DFT results

crystal	method	remark	result
MgF2(100) on MgCO3(10-14)	r2SCAN+rVV10	-	work of separation W_sep 0.744 J m-2; shortest film–substrate distance 1.98 Å; potential step due to the interface dipole 0.507 eV
SrO(100) on cubic HfO2(110), lattice match 3	r2SCAN+rVV10	-	work of separation W_sep 1.95 J m-2; shortest film–substrate distance 2.10 Å; potential step due to the interface dipole -2.25 eV
Fe2B(101) on WC(10-10)	r2SCAN+rVV10	-	work of separation W_sep 4.37 J m-2; shortest film–substrate distance 1.61 Å; contact potential difference -1.21 eV
Pr2O2Se(0001) on MgO2H2(0001)	r2SCAN+rVV10	-	work of separation W_sep 0.77 J m-2; shortest film–substrate distance 1.56 Å; potential step due to the interface dipole 1.68 eV
Ge(100) on InGaN2(100) [wurtzite (11-20)]	r2SCAN+rVV10	-	work of separation W_sep 2.06 J m-2; shortest film–substrate distance 1.94 Å; potential step due to the interface dipole 0.748 eV
SiS2(010) on tetragonal BaTiO3(100)	r2SCAN+rVV10	-	work of separation W_sep 0.44 J m-2; shortest film–substrate distance 2.79 Å; potential step due to the interface dipole -1.04 eV
Pd4S(110) on LiF(100)	r2SCAN+rVV10	this method failed a lab check: work of separation	work of separation W_sep 0.637 J m-2
TiC(100) on YPt3(100)	r2SCAN+rVV10	-	work of separation W_sep 3.33 J m-2; shortest film–substrate distance 2.03 Å; contact potential difference -0.819 eV
Na(110) on LuRh2(110)	r2SCAN+rVV10	-	work of separation W_sep 1.59 J m-2; shortest film–substrate distance 2.85 Å; contact potential difference -1.46 eV
Pd3Te2(110) on LaSeF(10-10)	r2SCAN+rVV10	this method failed a lab check: work of separation	work of separation W_sep 0.441 J m-2
I4/mmm TiAl3(112) on Fm-3m Cs2PbCl6(100)	r2SCAN+rVV10	this method failed a lab check: work of separation	work of separation W_sep 0.61 J m-2
NiS(11-20) on Nb3B4(001)	r2SCAN+rVV10	-	work of separation W_sep 3.37 J m-2; shortest film–substrate distance 2.22 Å; contact potential difference 1.64 eV
Sr2SnS4(010) on BaMgF4(010)	r2SCAN+rVV10	-	work of separation W_sep 0.61 J m-2; shortest film–substrate distance 2.55 Å; potential step due to the interface dipole 0.07 eV
Pnma ZrGe(001) on Pnma YCuS2(101)	r2SCAN+rVV10	this method failed a lab check: work of separation	work of separation W_sep 1.39 J m-2
F-43m CdS(110) on F-43m GaAs(110)	r2SCAN+rVV10	-	ideal work of separation 1.43 J m-2; shortest cross-interface distance d_min 2.34 Å; interface dipole barrier 0.06 eV
Ru(10-10) on VN(100)	r2SCAN+rVV10	-	work of separation W_sep 3.15 J m-2; shortest film–substrate distance 2.08 Å; contact potential difference 0.989 eV
Zr2N2S(0001) on TaBO4(100)	r2SCAN+rVV10	-	work of separation W_sep 1.01 J m-2; shortest film–substrate distance 2.05 Å; potential step due to the interface dipole -0.736 eV
Ca3GeO(001) on HfSe3(001)	r2SCAN+rVV10	-	work of separation W_sep 1.39 J m-2; shortest film–substrate distance 2.97 Å
MgB7(011) on TaON(100)	r2SCAN+rVV10	-	work of separation W_sep 1.87 J m-2; shortest film–substrate distance 1.45 Å; potential step due to the interface dipole -0.201 eV
HgF2(111) on ε-GaSe(0001)	r2SCAN+rVV10	-	work of separation W_sep 0.50 J m-2; shortest film–substrate distance 3.19 Å; potential step due to the interface dipole 1.32 eV
NaF(100) on WO3(001)	r2SCAN+rVV10	-	work of separation W_sep 0.139 J m-2; shortest film–substrate distance 2.70 Å; potential step due to the interface dipole 0.132 eV
AlP(110) on hexagonal CuAlO2(10-10)	r2SCAN+rVV10	-	work of separation W_sep 1.02 J m-2; shortest film–substrate distance 1.85 Å; potential step due to the interface dipole 0.690 eV
K(110) deposited on MoSi-terminated Mo3Si(001)	r2SCAN+rVV10	-	work of separation W_sep 1.26 J m-2; work of adhesion (lesser of the work of separation and twice the metal surface energy) 0.26 J m-2; θc 0 °; interfacial separation 2.68 Å
V2O5(001) on Ge(111)	r2SCAN+rVV10	-	work of separation W_sep 1.29 J m-2; shortest film–substrate distance 1.87 Å; potential step due to the interface dipole 1.93 eV